Formula & Symmetry & Method & Remark & Result \\
\hline
Cu$_3$AsS$_4$ & I$\bar{4}$2m & HSE06 & - & total magnetic moment per formula unit 0.00 μB \\
CrAlSi$_2$ & P4$_2$/mnm & r2SCAN & - & total spin moment 0.00 μB per formula unit \\
CeCd$_3$ & I4/mmm & PBEsol+SOC & another spin order may be lower & magnetic moment 0.82 μB per formula unit \\
Ca6Cd2As2S5 & R-3m & r²SCAN+rVV10 & - & total magnetic moment 0.00 μB per formula unit \\
NiCu & P-3m1 & PBE & - & net magnetic moment 0.45 μB per formula unit \\
2H-silicon carbide & P6$_3$mc & r²SCANh & - & total magnetic moment 0.00 μB per formula unit \\
scandium(III) sulfide & Pnma & r2SCAN & - & net magnetic moment 0.00 μB/formula unit \\
CeTiGe & P4/nmm & MS-PBEl & - & total magnetic moment 2.05 μB per formula unit \\
Ti$_4$VAlTe$_2$ & I4/mcm & r2SCAN & - & total magnetic moment 0.00 μB/formula unit \\
LuHf$_2$Os$_6$ & R$\bar{3}$m & r2SCAN & - & total magnetic moment 0.00 μB per formula unit \\
LiCuRhF$_6$ & C2/c & r²SCAN+U & - & total magnetic moment per formula unit 0.00 μB \\
BiSbSeS$_2$ & Pnma & HSE06+D3 & - & net moment per formula unit 0.00 μB \\
NaMn2F5 & Cmcm & r²SCAN+U & - & magnetic moment 0.00 μB per formula unit \\
Ca$_3$SiO & R$\bar{3}$m & HSE06 & - & total spin moment 0.00 μB/formula unit \\
Sr$_2$Lu$_2$MnO$_6$ & Cmce & r2SCAN & another spin order may be lower & net magnetic moment 4.50 μB/formula unit \\
Sr$_2$V$_3$O$_8$ & C2/m & PBEsol & - & magnetic moment 3.00 μB per formula unit \\